DFT results

When La$_2$Pt$_2$Sb (P4/mbm) is calculated with DFT (r2SCAN), the E above hull is 65 meV per atom, the E$_{coh}$ is 5.60 eV atom⁻¹, the DOS at the Fermi level is 0.59 per eV per atom, the band value of the electronic specific heat coefficient is 7.00 mJ/(mol K²), the volumetric mass density is 10.58 g/cm^3 and the E$_{form}$ (SOC) is -1.212 eV atom⁻¹.

We ran DFT (r2SCAN) on YNbFe$_4$ (F$\bar{4}$3m) and found that its E above hull is 77 meV per atom, its E$_{coh}$ is 4.81 eV atom⁻¹, its DOS at the Fermi level is 0.70 per eV per atom, its band value of the electronic specific heat coefficient is 9.84 mJ/(mol K²) and its volumetric mass density is 7.40 g/cm^3.